Formula	Space group	System	Functional	Remark	Result
MgSeO4	Pnma	Li_{i} defect, in equilibrium with the phases into which the crystal would decompose	r2SCAN with HSE06 band edges	further charges may be stable	formation energy at the VBM for charge state +1 -2.41 eV
alpha-V2Zn2O7	-	Al_{Zn} defect, in the growth that favours it most	r2SCAN with HSE06 band edges	further charges may be stable	formation energy at the VBM for charge state +1 -2.55 eV
ScInS2	R-3m	In on S's site, in the growth that favours it most	r2SCAN with HSE06 band edges	further charges may be stable	formation energy at the VBM for charge state +3 0.76 eV; formation energy at the VBM for charge state +2 1.24 eV; formation energy at the VBM for charge state +1 1.60 eV; formation energy at the VBM for charge state 0 2.11 eV; formation energy at the VBM for charge state -1 2.41 eV; formation energy at the VBM for charge state -2 3.17 eV
Heusler Ru2TiSn	Fm-3m	Ru vacancy, in the growth that favours it most	r2SCAN with HSE06 band edges	further charges may be stable	formation energy at the VBM for charge state -2 0.01 eV